Calculated properties

crystal	functional	DOS effective mass md* of the conduction band [m_e]	effective density of states for electrons at T = 300 K [per cm³]	energy of the next conduction band above the lowest one [eV]	hole effective mass mh* [m_e]	mh* (DOS) [m_e]	effective density of states at the valence band edge at 300 K [per cm³]
hemimorphite (Zn4Si2O7(OH)2·H2O)	r²SCAN	0.43	7e+18	3.45	4.9	7.8	5.4e+20